DFT (r2SCAN) gives SiTe₂Zr₆ (P6̄2m) a volume-normalised absorption cross-section of a small spherical particle in water over 400–700 nm of 16 μm²/μm³ and a volume-normalised absorption cross-section of a small spherical particle in water over 700–1350 nm of 3.7 μm²/μm³.
r2SCAN+rVV10 with HSE06 band edges predicts that P63mc GaN(10-10) on R-3m Sr3P2O8(0001) has a valence band offset (GaN relative to Sr₃P₂O₈) of 2.73 eV and a conduction band offset (GaN relative to Sr₃P₂O₈) of -1.61 eV.
DFT (r2SCAN) gives Dy5Tl3 (P63/mcm) a bare intraband plasma frequency ħω_p of 1.75 eV, a minimum Drude plasma frequency over polarization directions of 1.60 eV, a lowest plasmon energy of 12.69 eV, a solar absorptivity of the opaque material of 48 %, a VLT (10 nm film) of 29 % and a hyperbolic spectral bandwidth Δ(ħω) of 0.00 eV.
r2SCAN+rVV10 with HSE06 band edges predicts that a F-for-Te substitution (FTe) in CdMgSeTe (R3m) has a zero-phonon line (ZPL) for hole capture at q = 0 of 1.08 eV, a mean phonon energy E_ph for capture of a hole by the 0 charge state of 14 meV and a classical barrier ΔE_b for non-radiative hole capture in the 0 charge state of 0.01 eV.
DFT (r2SCAN) predicts that CuInPdZr (F4̄3m) has a volume-normalised absorption cross-section of a small spherical particle in water over 400–700 nm of 15 μm²/μm³ and a volume-normalised absorption cross-section of a small spherical particle in water over 700–1350 nm of 5.5 μm²/μm³.
DFT (r2SCAN) predicts that F₆Na₃Zn (C2/m) has a compression modulus of 52 GPa.
r2SCAN+rVV10 predicts that RbTmO₂(101̄1) deposited on Si₃Ge(210) [diamond structure (310)] has an interface separation energy of 1.47 J m⁻², a minimum atom–atom distance between film and substrate of 1.67 Å and an interfacial dipole shift of -4.95 eV.
r2SCAN+rVV10 with HSE06 band edges gives In vacancy in CdIn4P4Se (R3m) (site 3a at 0 0 0.59, in the growth that favours it most) a formation energy at the VBM for charge state -2 of 4.25 eV and a formation energy at the VBM for charge state -3 of 5.22 eV.
r2SCAN+U predicts that CoO₆RhTe (P3̄1c) has a shortest Te–O distance of 1.94 Å, a shortest Rh–O distance of 1.99 Å and a shortest Co–O distance of 2.12 Å.
DFT (r2SCAN) gives Ag₂CaPd (Cmcm) an intraband plasma frequency of 4.71 eV, an rms Fermi velocity ⟨v_F²⟩^(1/2) of 7.40 ×10⁵ m/s, an interconnect figure of merit ρλ of 17.2 ×10⁻¹⁶ Ω m², a min. plasma freq. of 4.24 eV, a largest principal value of ω_p of 5.17 eV and a resistivity scaling figure of merit ρλ for the best axis of 14.5 ×10⁻¹⁶ Ω m².
DFT (r2SCAN) gives AlFe₆Zr₅ (Immm) a PDOS(E_F) of zirconium 4d orbitals per eV per atom of Zr of 0.50, a PDOS(E_F) of iron 3d orbitals per eV per atom of Fe of 0.80 and a PDOS(E_F) of aluminum 3p orbitals per eV per atom of Al of 0.42.
DFT (r2SCAN) predicts that CTiW (I4₁md) has a calculated band-gap energy of 0.0 eV.
hybrid DFT (HSE06) predicts that Ba₂NiO₆Pt (P3m1) has a calculated band-gap energy of 2.4 eV.
DFT (r2SCAN) gives NbPd₆Sc (P4/mmm) a single-crystal elastic constant C11 of 276 GPa, a single-crystal elastic constant C12 of 145 GPa, a single-crystal elastic constant C13 of 140 GPa, a single-crystal elastic constant C33 of 274 GPa, a single-crystal elastic constant C44 of 106 GPa and a single-crystal elastic constant C66 of 111 GPa.
r2SCAN shifted to the HSE06 gap gives BiNa₆O₆Rb (R3̄m) a long-wavelength refractive index of 1.80, an optical dielectric constant of 3.22, a 589 nm refractive index of 1.87, a long-wavelength Δn of 0.005, an optical anisotropy Δn (589 nm) of 0.010 and an absorption threshold for vertical transitions at α = 1 μm⁻¹ of 3.12 eV.
r2SCAN+rVV10 with HSE06 band edges predicts that the PdTe₂/single-layer GaS junction (remark: this method failed a lab check: a barrier's change between two contacts, against spectra) has a barrier height Φ_Bn of 1.114 eV and a barrier height Φ_Bp of 2.161 eV.